Calculated properties

Crystal & Space group & Method & Result \\
\hline
Ca2Pd2Ga & C2/c, no. 15 & MACE-MPA-0 (machine-learned potential) & conventional cell volume (20 atoms) 440.2 Å³ \\
Rb2FeIr3As4 & C222, no. 21 & PET-OMat-S (machine-learned potential) & conventional cell volume 457.5 Å³; number of atoms in the cell 20 \\
Cd4Zn6Se3STe6 & Cm & DFT-PBEsol & conventional cell volume 1108 Å³; number of formula units Z 2 \\
PbRuPAs & P3m1, no. 156 & DFT-PBEsol & conventional cell volume (Z = 1) 92.03 Å³ \\